DFT results

Formula & Space group & Case & Method & Remark & Result \\
\hline
CoTa$_{6}$B$_{2}$(20$\bar{2}$1) slab & P$\bar{6}$2m, hexagonal & non-spin-polarized & r²SCAN & - & specific surface energy 2.79 J/m^2 \\
MnRhZr2Te2 & P-4m2 & (101) surface, no spin & r2SCAN+rVV10 & may be polar & specific surface energy 1.62 J/m^2 \\
C$_{16}$H$_{14}$CdN$_{6}$S$_{4}$ & P$\bar{1}$, triclinic & n-type carriers & r2SCAN with spin–orbit coupling & The electrons are so heavy that they may hop rather than move in bands, which the calculation assumes & Seebeck coefficient at 300 K and a carrier concentration of 1e+18 cm⁻³ -700 μV/K; Seebeck coefficient at 300 K and a carrier concentration of 1e+19 cm⁻³ -502 μV/K; Seebeck coefficient at 300 K and a carrier concentration of 1e+20 cm⁻³ -302 μV/K; Seebeck coefficient at 300 K and a carrier concentration of 1e+21 cm⁻³ -89 μV/K \\
C$_{20}$H$_{12}$Cl$_{4}$N$_{2}$O$_{2}$ & P$\bar{1}$, triclinic & - & r2SCAN+rVV10 & - & electric field gradient (EFG) V$_{zz}$ at oxygen nuclei 14.9 ×10²¹ V/m²; O-site field-gradient asymmetry parameter 0.44; O quadrupolar coupling constant C$_{Q}$ (absolute value) 9.23 MHz; highest-frequency O NQR line 2.67 MHz; electric field gradient (EFG) V$_{zz}$ at nitrogen nuclei -6.96 ×10²¹ V/m²; N-site field-gradient asymmetry parameter 0.27 \\